Simulation summary

orthorhombic CuCoIrTi (#47) / PBEsol+DMFT / largest lasting moment of a d shell in the paramagnet: 0.498 μB / largest instantaneous moment of a d shell: 1.589 μB / mass enhancement of the quasiparticles: 1.561
B2 FeCo (#221) / PBEsol+DMFT / largest lasting moment of a d shell in the paramagnet: 2.312 μB / largest instantaneous moment of a d shell: 2.617 μB
tetragonal Pt3Fe5 (#119), at 3 gigapascals / PBEsol+DMFT / largest lasting moment of a d shell in the paramagnet: 2.353 μB / largest instantaneous moment of a d shell: 2.670 μB
orthorhombic Pd3Se2 (#63) / PBEsol+DMFT / largest lasting moment of a d shell in the paramagnet: 0.051 μB / largest instantaneous moment of a d shell: 0.826 μB / mass enhancement of the quasiparticles: 1.083
Ti3Mg2 (R-3m) / PBEsol+DMFT / largest lasting moment of a d shell in the paramagnet: 0.682 μB / largest instantaneous moment of a d shell: 1.852 μB / mass enhancement of the quasiparticles: 1.508
tetragonal CoZr4P (#124), rhodium on the cobalt site, 1 out of 4 / PBEsol+DMFT / largest lasting moment of a d shell in the paramagnet: 0.141 μB / largest instantaneous moment of a d shell: 1.456 μB
trigonal PdRu (#164) / PBEsol+DMFT / largest lasting moment of a d shell in the paramagnet: 0.140 μB / largest instantaneous moment of a d shell: 1.609 μB / mass enhancement of the quasiparticles: 1.193
orthorhombic Ni3Au3Co (#44) / PBEsol+DMFT / largest lasting moment of a d shell in the paramagnet: 1.588 μB / largest instantaneous moment of a d shell: 1.849 μB
tetragonal FeTl2F5 (#123) / PBEsol+DMFT / largest lasting moment of a d shell in the paramagnet: 4.796 μB / largest instantaneous moment of a d shell: 4.815 μB
trigonal Al2NiCo2Ru (#156), at 7.5 gigapascals / PBEsol+DMFT / largest lasting moment of a d shell in the paramagnet: 0.324 μB / largest instantaneous moment of a d shell: 1.425 μB / mass enhancement of the quasiparticles: 1.584
tetragonal Al5MoTi2 (#139) / PBEsol+DMFT / largest lasting moment of a d shell in the paramagnet: 0.436 μB / largest instantaneous moment of a d shell: 1.773 μB / mass enhancement of the quasiparticles: 1.295
Al2Ga2Mn3, (100) slab, ca. 8 Å thick, in the ordered crystal's own setting, outermost Al sites occupied by In / PBEsol+DMFT / largest lasting moment of a d shell in the paramagnet: 3.158 μB / largest instantaneous moment of a d shell: 3.373 μB
orthorhombic InPd4Ni (#65) / PBEsol+DMFT / largest lasting moment of a d shell in the paramagnet: 0.768 μB / largest instantaneous moment of a d shell: 1.053 μB
LaFe2Sn (P63/mmc) / PBEsol+DMFT / largest lasting moment of a d shell in the paramagnet: 1.367 μB / largest instantaneous moment of a d shell: 2.125 μB / mass enhancement of the quasiparticles: 3.075
rhombohedral RhAgCuI6 (#146) / PBEsol+DMFT / largest lasting moment of a d shell in the paramagnet: 0.058 μB / largest instantaneous moment of a d shell: 1.141 μB / mass enhancement of the quasiparticles: 1.009
orthorhombic Ni2Li (#74) / PBEsol+DMFT / largest lasting moment of a d shell in the paramagnet: 0.271 μB / largest instantaneous moment of a d shell: 0.997 μB / mass enhancement of the quasiparticles: 2.194
Heusler Co2MnSi (#225) / PBEsol+DMFT / largest lasting moment of a d shell in the paramagnet: 3.298 μB / largest instantaneous moment of a d shell: 3.498 μB
RhPd4Zn5 (P4/mmm) / PBEsol+DMFT / largest lasting moment of a d shell in the paramagnet: 0.028 μB / largest instantaneous moment of a d shell: 0.989 μB / mass enhancement of the quasiparticles: 1.017
tetragonal NbTaAu2Ag4Se8 (#115) / PBEsol+DMFT / largest lasting moment of a d shell in the paramagnet: 0.032 μB / largest instantaneous moment of a d shell: 1.688 μB
tetragonal CrHfN (#129), +2% axial strain along [001] at fixed cross-section / PBEsol+DMFT / largest lasting moment of a d shell in the paramagnet: 0.365 μB / largest instantaneous moment of a d shell: 2.031 μB / mass enhancement of the quasiparticles: 1.399
monoclinic RhTa (#11) / PBEsol+DMFT / largest lasting moment of a d shell in the paramagnet: 0.064 μB / largest instantaneous moment of a d shell: 1.258 μB / mass enhancement of the quasiparticles: 1.037
IrCoPtAl (P4mm), (110) surface, 5.9 Å film / PBEsol+DMFT / largest lasting moment of a d shell in the paramagnet: 1.774 μB / largest instantaneous moment of a d shell: 1.961 μB
tetragonal Co2YSi2 (#139), at 5 gigapascals / PBEsol+DMFT / largest lasting moment of a d shell in the paramagnet: 0.132 μB / largest instantaneous moment of a d shell: 1.365 μB / mass enhancement of the quasiparticles: 1.230
bcc cobalt / PBEsol+DMFT / largest lasting moment of a d shell in the paramagnet: 1.180 μB / largest instantaneous moment of a d shell: 1.725 μB / mass enhancement of the quasiparticles: 3.829